Crystal  Symmetry  Method  Remark  Result
SrY2TiO6  No. 4  DFT-r2SCAN  -  unit cell volume (Z = 2) 260.2 Å³
MnCo  P-6m2  MACE-MPA-0 (machine-learned potential)  -  volume of the unit cell (2 atoms) 20.96 Å³
Nb3VC2N2  R-3m  PET-OMat-S (machine-learned potential)  -  cell volume (hexagonal axes) 256.8 Å³; number of formula units Z 3
CeCrCoB6  Imm2  DFT-r2SCAN  -  volume of the conventional unit cell (18 atoms) 163.1 Å³
Ti2CuZnSi2  Pmn21  DFT-r2SCAN  -  unit cell volume 168.2 Å³; number of atoms in the cell 12
Al3InNPAs2  Pmm2  GAM  -  conventional cell volume (Z = 1) 165.5 Å³
PdSn3P4  No. 42  SevenNet-l3i5 (machine-learned potential)  -  unit-cell volume 795.9 Å³; number of atoms in the cell 32
In2Al4P3As3  No. 156  PET-OMAD-S (machine-learned potential)  -  cell volume 279.2 Å³; number of atoms in the cell 12
Ra2ZrSe4  No. 55  r2SCAN+rVV10  -  unit cell volume (Z = 2) 456.8 Å³
TaAg2Ga3  P4mm  optB88-vdW  -  volume of the unit cell (6 atoms) 108.3 Å³
HfNbTi2C4  No. 10  optB86b-vdW  -  cell volume 87.86 Å³; number of formula units Z 1
Mg4ReGa  No. 216  DFT-PBEsol  -  unit cell volume (Z = 4) 429.1 Å³; volume per atom 17.88 Å³
MgGeS2  No. 166  r2SCAN+rVV10  -  cell volume (hexagonal axes, 12 atoms) 226.1 Å³; volume per atom 18.84 Å³
Au2Al  Pnma  PET-OMat-S (machine-learned potential)  -  volume of the conventional unit cell 202.6 Å³; number of atoms in the cell 12; volume per atom 16.88 Å³
SrPbHf2O6  No. 44  r2SCAN+rVV10  -  volume of the conventional unit cell 273.6 Å³; number of formula units Z 2
α-GeTe  R3m  mBEEF  -  unit-cell volume (hexagonal axes) 158.0 Å³; number of atoms in the cell 6
Ga5BiP4  No. 156  r2SCAN+rVV10  -  volume of the conventional unit cell 429.4 Å³; number of formula units Z 2
AlB7P8  Pmm2  GFN1-xTB (tight binding)  -  volume of the conventional unit cell (Z = 1) 273.3 Å³
Ta3Ni4Pt2  Immm  DFT-r2SCAN  -  unit cell volume (Z = 2) 252.7 Å³
Cu2GeS3  No. 36  DFT-HSE06  -  unit cell volume (Z = 4) 448.2 Å³; volume per atom 18.67 Å³
Mg3NiSi2  Pmn21  DFT-r2SCAN  -  conventional cell volume 196.8 Å³; number of formula units Z 2
Heusler VMn2Al  -  DFT-PBE  doubtful  unit cell volume 196.3 Å³; number of atoms in the cell 16
MgZn2O3  No. 36  SevenNet-l3i5 (machine-learned potential)  -  unit cell volume (24 atoms) 296.6 Å³
Ta2W3Mo  No. 38  PET-OMat-S (machine-learned potential)  -  unit-cell volume 200.5 Å³; number of formula units Z 2
TiO(SeO4)  No. 62  r2SCAN+rVV10  -  cell volume V 359.8 Å³; number of formula units Z 4
ordered Hf0.5Zr0.5Pt  No. 38  DFT-r2SCAN  -  unit cell volume (8 atoms) 151.2 Å³
SrAuAs  No. 194  DFT-HSE06  -  unit cell volume (Z = 2) 148.2 Å³; volume per atom 24.71 Å³
In4Ga4P5As3  No. 8  DFT-PBE  -  volume of the conventional unit cell 788.3 Å³; number of formula units Z 2
FeAlTeO6  No. 163  r2SCAN+U  -  unit cell volume 184.3 Å³; number of formula units Z 2
CdSnSe2  No. 123  DFT-PBEsol  -  cell volume V (4 atoms) 96.65 Å³; volume per atom 24.16 Å³
CdGePAs  R3m  PET-MAD-S 1.6 (machine-learned potential)  -  volume of the unit cell (hexagonal axes, Z = 3) 294.5 Å³; volume per atom 24.54 Å³
SiGe3  No. 63  DFT-r2SCAN  -  cell volume V 352.8 Å³; number of formula units Z 4; volume per atom 22.05 Å³